When ZrWSi (space group P3m1) is calculated with DFT (r2SCAN), the unit cell volume is 54.61 Å³ and the number of formula units Z is 1.
When Sr3MgZn8 (space group R3m) is calculated with DFT (r2SCAN), the unit cell volume (hexagonal axes, 36 atoms) is 750.6 Å³.
We ran r²SCAN+rVV10 on CrRh8 (space group I4/mmm) and found that its unit cell volume (Z = 2) is 240.0 Å³ and its volume per atom is 13.33 Å³.
We ran DFT (PBE) on La2MgPd2 (space group P4/mbm) and found that its unit cell volume (10 atoms) is 253.0 Å³ and its volume per atom is 25.30 Å³.